DFT results

[GGA-PBEsol] Cu3AuAg2In4Sn2 (Fmm2): unit cell volume = 977.6 Å³, number of atoms in the cell = 48
[r²SCAN] Ca3OSi (Pm-3m, no. 221): volume of the unit cell (5 atoms) = 104.3 Å³
[GGA-PBEsol] Ta6Ni3Pt (Amm2) (remark: doubtful: it relaxed to a cell whose proportions differ from the given one's by over 8%): unit cell volume = 306.2 Å³, number of formula units Z = 2, volume per atom = 15.31 Å³
[GGA-PBE] ScInN2 (P3m1): volume of the conventional unit cell = 61.18 Å³, number of formula units Z = 1, volume per atom = 15.30 Å³
[r2SCAN+SOC] BTi2 (R3m, no. 160): volume of the conventional unit cell (hexagonal axes, Z = 6) = 238.7 Å³, volume per atom = 13.26 Å³
[GGA-PBEsol] Co4CuSc5 (P4/mmm, no. 123): unit cell volume (Z = 1) = 149.4 Å³
[r²SCAN] Ag3BiS3 (R3c, no. 161): cell volume V (hexagonal axes, 42 atoms) = 958.4 Å³
[r2SCAN+D3(BJ)] S2Se3TeZr3 (Cm, no. 8): volume of the conventional unit cell (Z = 2) = 465.8 Å³